DFT results

* NdTcB2O8 [#2]: r2SCAN+rVV10 unit cell volume (Z = 4) 661.9 Å³
* Mg4HgSeTe4 [I-4]: r²SCAN unit cell volume (20 atoms) 648.7 Å³, volume per atom 32.43 Å³
* BiRu2O7 [#24]: r²SCAN unit cell volume 528.4 Å³, number of atoms in the cell 40
* 2H-WSe2 [P63/mmc]: optB86b-vdW unit cell volume 123.7 Å³, number of atoms in the cell 6
* Sr2TiNbO6 [I4/m]: r²SCAN unit cell volume (Z = 2) 250.3 Å³
* Ca3Y3AgTe8 [#166]: r2SCAN+rVV10 unit cell volume (hexagonal axes) 1440 Å³, number of formula units Z 3, volume per atom 31.99 Å³
* zinc-blende boron phosphide [#216]: PBE+D3 unit cell volume 92.45 Å³, number of formula units Z 4
* ordered Cd0.5Zn0.5Se2C2N2 [#82]: r²SCAN unit cell volume 617.7 Å³, number of atoms in the cell 28
* NaPF4 [R-3m]: PET-MAD-S 1.6+D3(BJ) (machine-learned potential) unit cell volume (hexagonal axes) 211.6 Å³, number of formula units Z 3
* Ta3WC3 [#129]: r²SCAN unit cell volume 166.2 Å³, number of formula units Z 2
* Zr3Se4Te2 [#156]: rVV10 unit cell volume 250.4 Å³, number of atoms in the cell 9, volume per atom 27.83 Å³
* triclinic copper tungstate [#2]: r²SCAN unit cell volume 133.6 Å³, number of atoms in the cell 12
* Cu2Ni7O9 [#139]: r²SCAN unit cell volume 329.0 Å³, number of atoms in the cell 36
* ordered Sr0.5Ca1.5SnO4 [#38]: GGA-PBEsol unit cell volume (28 atoms) 391.7 Å³
* CaNi4O8 [R-3m]: r²SCAN unit cell volume (hexagonal axes) 462.7 Å³, number of formula units Z 3, volume per atom 11.86 Å³
* Fe9NiPtPd [#6]: PET-OMat-S (machine-learned potential) unit cell volume 150.1 Å³, number of atoms in the cell 12
* Cd4HgSeTe4 [#44]: HSE unit cell volume 681.0 Å³, number of formula units Z 2
* Hf3TaN4 [#123]: optB88-vdW unit cell volume 91.46 Å³, number of atoms in the cell 8, volume per atom 11.43 Å³
* MnZn [#221]: GGA-PBEsol unit cell volume 25.39 Å³, number of atoms in the cell 2, volume per atom 12.70 Å³
* WSSe [#164]: PBE+D3(BJ) unit cell volume (Z = 2) 111.7 Å³, volume per atom 18.61 Å³
* CaMg3Au4 [#123]: BEEF-vdW unit cell volume 161.8 Å³, number of atoms in the cell 8, volume per atom 20.23 Å³
* Li5GeN3 [#12]: r2SCAN+rVV10 unit cell volume 326.2 Å³, number of atoms in the cell 36, volume per atom 9.060 Å³
* lithium niobate-type iron(II) titanate: r²SCAN unit cell volume (hexagonal axes) 307.5 Å³, number of formula units Z 6, volume per atom 10.25 Å³
* CdHgTe2 [#123]: PET-OMat-S (machine-learned potential) unit cell volume 115.7 Å³, number of formula units Z 1